| formula | symmetry | system | functional | remark | result |
|---|---|---|---|---|---|
| K2Na2HgAs2 | No. 166 | - | r2SCAN+rVV10 | - | m_e* 0.27 m_0 |
| ordered PdGa0.5Al0.5 | No. 4 | - | r2SCAN | - | aluminum 3p occupation number per atom 2.1; Al 3p-band center vs. E_F (occupied states) -3.97 eV |
| SrZnOSe | No. 186 | - | r2SCAN | - | volume 21 Å³ per atom |
| Au8InSb2 | No. 2 | - | r2SCAN | - | average volume of gold atoms by Bader partitioning 20.8 Å³; average volume of indium atoms by Bader partitioning 21.0 Å³; average volume of antimony atoms by Bader partitioning 21.4 Å³ |
| MoRh4Pt4 | No. 139 | - | r2SCAN+SOC | doubtful: it includes the strain energy of another functional's geometry | formation energy per atom -0.2 eV atom⁻¹ |
| AgSe2O5 | C2/c | - | SevenNet-l3i5+D3(BJ) (machine-learned potential) | - | volume 16 Å³ per atom |
| SmPN3 | No. 15 | - | HSE06 | 4f levels left out | theoretical bandgap energy 2.1 eV |
| Mg2WO5 | No. 63 | electron carriers | HSE06 + SOC | - | peak thermoelectric power factor per relaxation time at 300 K 5.4 ×10¹⁰ W/(m K² s); peak thermoelectric power factor per relaxation time at 600 K 13 ×10¹⁰ W/(m K² s); peak thermoelectric power factor per relaxation time at 900 K 20 ×10¹⁰ W/(m K² s) |
| CaAl2O(BO3)2 | No. 167 | vacant O site (VO), site 6a at 0 0 0.25, in the growth that favours it most | r2SCAN with HSE06 band edges | further charges may be stable | charge-state +1 formation energy (E_F at the VB maximum) -0.98 eV; charge-state 0 formation energy (E_F at the VB maximum) 1.51 eV |
| CeRu2As2 | No. 139 | -1% biaxial strain in the (001) plane | PET-OMat-S (machine-learned potential) | - | volume 18 Å³ per atom |
| film of cubic CuI(100) on AlInAs2(001) [zincblende (100)], fit 4 | - | - | r2SCAN+rVV10 with dielectric-dependent hybrid r2SCAN band edges | not checked against measurements | valence band offset E_v(CuI) − E_v(AlInAs2) 0.32 eV; conduction band offset E_c(CuI) − E_c(AlInAs2) 1.67 eV |
| YHfRh | C2/m | - | r2SCAN | - | average volume of yttrium atoms by Bader partitioning 17.2 Å³; average volume of hafnium atoms by Bader partitioning 21.8 Å³; average volume of rhodium atoms by Bader partitioning 28.1 Å³ |
| Tl2SeCl2Br4 | I4/m | neutral Se vacancy, 36-atom cell | HSE06 | doubtful: the cell's symmetry or starting geometry may have kept it from a lower structure | theoretical largest spacing between adjacent energy levels near the Fermi level 1.403 eV; theoretical HOMO-LUMO energy gap ΔE_HL 1.403 eV |
| FeP3O11(1 0 -1) slab | No. 15 | O termination above O, from the bulk band edges | r2SCAN+U | - | E_vac − E_CBM 6.9 eV |
| strontium selenite(0 0 1) slab | No. 11 | 18.7 Å film | WC | - | E_vac − E_CBM 1.5 eV |
| Hf3Ni3PdAs4 | No. 6 | - | r2SCAN | - | ρλ along the worst axis 227 ×10⁻¹⁶ Ω m² |
| ScMg8Au6 | R-3 | - | r2SCAN | - | formation energy per atom -0.6 eV atom⁻¹ |
| AgMn(SO4)2 | No. 12 | - | HSE06 | - | largest magnitude of the magnetisation integrated over one Mn-centred atomic sphere 3.35 μB |
| Sc2SbS | No. 62 | - | r2SCAN | - | N(E_F) with SOC 0.36 per eV per atom |
| amorphous Ga95Zn5 oxide | - | - | r2SCAN+rVV10 | a learned potential made the glass; this method failed its lab check; its conductivities tend to be low | thermal conductivity at 600 K from Allen-Feldman theory 1.05 W/(m·K) |
| Y5Si2Bi2 | No. 64 | - | r2SCAN+rVV10 | - | electronic density of states at the Fermi level N(E_F) 0.59 per eV per atom |
| film of ZrS2(0001) on Rb2S(110), fit 3 | - | - | r2SCAN+rVV10 with HSE06 band edges | - | valence band offset E_v(ZrS2) − E_v(Rb2S) -0.763 eV; conduction band offset E_c(ZrS2) − E_c(Rb2S) -2.05 eV |
| Rb3TiCl6 | P-1 | - | r2SCAN+U+rVV10 | - | magnetic moment on the titanium atom 0.83 μB |
| beta-gallium(III) oxide | - | Fe–Si defect pair (FeGa–SiGa) | HSE06 | - | binding energy E_b (positive = bound) for Fermi level at the host's own trapped hole's level -0.22 eV; binding energy E_b (positive = bound) for E_F = E_v + E_g/2 0.03 eV; binding energy E_b (positive = bound) for n-type limit, E_F = E_c 0.46 eV; binding energy E_b (positive = bound) for neutral defects 0.85 eV |
| C8H24InPSi2 | No. 2 | - | HSE06 | - | theoretical E_g^dir 5.05 eV; theoretical E_g (with SOC) 5.02 eV |
| LaAu | No. 62 | - | r2SCAN | - | interband imaginary permittivity ε″ at 3 eV 5.4; interband imaginary permittivity ε″ at 5 eV 6.3 |
| Y10Ta4O25 | Pm | - | r2SCAN | - | valence-band separation E_v1 − E_v2 0.00 eV |
| BaCu2GeS4 | P3121 | - | r2SCAN | - | √⟨u_c²⟩ of S at 298 K 0.092 Å; √⟨u_⊥c²⟩ of S at 298 K 0.093 Å |
| Ba3SrGe2O8 | P-3m1 | holes | r2SCAN + SOC | The holes are so heavy that they may hop rather than move in bands, which the calculation assumes | Seebeck coefficient (1e+18 cm⁻³ doping, 300 K) 752 uV/K; Seebeck coefficient (1e+19 cm⁻³ doping, 300 K) 554 uV/K; Seebeck coefficient (1e+20 cm⁻³ doping, 300 K) 358 uV/K; Seebeck coefficient (1e+21 cm⁻³ doping, 300 K) 174 uV/K |
| Tl3USe3 | No. 11 | - | r2SCAN+rVV10 | - | N_6s(E_F) of Tl in states/(eV·Tl atom) 0.015; N_6p(E_F) of Tl in states/(eV·Tl atom) 0.23; N_6d(E_F) of U in states/(eV·U atom) 0.090; N_5f(E_F) of U in states/(eV·U atom) 0.60; N_4p(E_F) of Se in states/(eV·Se atom) 0.042 |
| TaMoGaC | No. 187 | - | r2SCAN | - | N(E_F) with SOC 0.38 per eV per atom |
| Ag3Rh(PO4)2 | C2/m | (110) surface, ending in AgO (out of AgPO) over P (out of AgPO) and 2 O | r2SCAN | - | displacement of surface silver atoms away from the middle of the slab -0.18 Å; displacement of surface oxygen atoms away from the middle of the slab -0.17 Å |